Computed values

Task: estimate the HSEsol result for Br₃SbSr₃ in I4₁32.
Answer: unit-cell volume 2102 Å³ and number of atoms in the cell 56

Task: estimate the r2SCAN+rVV10 result for Cl₅GaK₂ in C2/c.
Answer: cell volume V (32 atoms) 849.9 Å³

Q: What does PET-MAD-S 1.6 (machine-learned potential) give for hcp Cd in P63/mmc?
A: The unit cell volume is 44.56 Å³ and the number of atoms in the cell is 2.

Q: What does DFT-r2SCAN give for beryllium oxide in I4/m?
A: The volume of the unit cell (Z = 8) is 127.2 Å³ and the volume per atom is 7.950 Å³.

Q: What does PET-MAD-S 1.6 (machine-learned potential) give for Cd2HgSSe2 in Cmc21?
A: The volume of the conventional unit cell (24 atoms) is 670.3 Å³.

Task: estimate the r2SCAN+U result for Ba₃Fe₂O₉Ru in P6₃mc.
Answer: conventional cell volume (Z = 2) 402.3 Å³

Task: estimate the DFT-PBEsol result for Ag₂IrY₃ in P-3m1.
Answer: cell volume V 129.2 Å³ and number of atoms in the cell 6

Q: What does DFT-PBEsol give for Al₂GeMgN₄ in I-42m?
A: The cell volume V (Z = 2) is 178.7 Å³.

Task: estimate the DFT-r2SCAN result for Hg₃MgSeTe₃ in P3m1.
Answer: cell volume 269.3 Å³ and number of formula units Z 1

Task: estimate the DFT-r2SCAN result for Cd₂F₉LiRb₃ in P-3m1.
Answer: conventional cell volume (Z = 1) 232.9 Å³

Task: estimate the PET-OMAD-S+D3(BJ) (machine-learned potential) result for BrCl₂In in C2/m.
Answer: unit cell volume 422.1 Å³ and number of atoms in the cell 16

Q: What does r2SCAN+rVV10 give for Mg4Se3Cl2 in Fdd2?
A: The volume of the conventional unit cell (Z = 8) is 1529 Å³ and the volume per atom is 21.24 Å³.

Q: What does DFT-r2SCAN give for CoH₆MnRb₂ in I4/mmm?
A: The unit cell volume (20 atoms) is 252.0 Å³.

Task: estimate the PBEsol+D3(BJ) result for In4GaSb2As3 in Cm.
Answer: cell volume V 580.4 Å³ and number of formula units Z 2

Q: What does r2SCAN+rVV10 give for CaLu2Se4 in Fd-3m?
A: The volume of the unit cell is 1625 Å³ and the number of atoms in the cell is 56.

Q: What does DFT-PBEsol give for GaGeHSr in P3m1?
A: The conventional cell volume is 75.11 Å³ and the number of formula units Z is 1.